Q: What does r²SCAN give for Cr<sub>4</sub>N (space group I4<sub>1</sub>md, no. 109)?
A: The plasma frequency is 2.58 eV, the rms Fermi velocity is 2.68 ×10⁵ m/s, the resistivity times mean free path is 21.7 ×10⁻¹⁶ Ω m², the lowest plasma frequency is 1.70 eV, the highest plasma frequency is 2.92 eV and the resistivity times mean free path along best axis is 17.7 ×10⁻¹⁶ Ω m².